DFT results

Compound, Symmetry, Functional, Result
C8H12N2O3, No. 4, r2SCAN+rVV10, cell volume (Z = 2) 376.5 Å³
SrYRh2, No. 123, r2SCAN, conventional cell volume 86.16 Å³; number of formula units Z 1